Simulation summary

Cl6InNa3 (space group P-31c, No. 163), mobile holes (h⁺)
functional: r2SCAN with spin–orbit coupling
remark: The holes are so heavy that they may hop rather than move in bands, which the calculation assumes
Seebeck coefficient at 300 K (doping 1e+18 per cm³): 802 μV/K
Seebeck coefficient at 300 K (doping 1e+19 per cm³): 604 μV/K
Seebeck coefficient at 300 K (doping 1e+20 per cm³): 405 μV/K
Seebeck coefficient at 300 K (doping 1e+21 per cm³): 205 μV/K

Cl12PtSc7 (space group R-3, No. 148)
functional: DFT (r2SCAN)
energy above hull: 0.0 meV/atom
cohesive energy: 4.61 eV/atom
density: 3.25 g/cm³
formation energy with spin-orbit coupling: -2.140 eV/atom

Br3Cl3FeW (space group Cc, No. 9)
functional: r2SCAN+U+rVV10
shear modulus: 10 GPa
Young's modulus: 24 GPa

O4Rb2Ru (space group Pnma, No. 62)
functional: DFT (r2SCAN)
electrons per atom (filled shells, Rb 4p): 6.0
band centre from the valence band top (filled shells, Rb 4p): -10.54 eV
electrons per atom (filled shells, Ru 4d): 5.5
band centre from the valence band top (filled shells, Ru 4d): -5.74 eV
electrons per atom (filled shells, O 2p): 4.8
band centre from the valence band top (filled shells, O 2p): -3.72 eV